Simulation summary

bilayer CaTeO3; r2SCAN+rVV10 (remark: this method failed a lab check: normal stiffness); perpendicular interlayer spring constant per unit area (k_⊥) 67.6 GPa/nm
bilayer VRuTe4; r2SCAN+rVV10; perpendicular interlayer spring constant per unit area (k_⊥) 58.4 GPa/nm; shear stiffness 21.7 GPa/nm; vertical distance between the layers' facing surface atoms 2.72 Å
bilayer GaSe; r2SCAN+rVV10; perpendicular interlayer spring constant per unit area (k_⊥) 40.5 GPa/nm; shear stiffness 11.8 GPa/nm; vertical distance between the layers' facing surface atoms 3.30 Å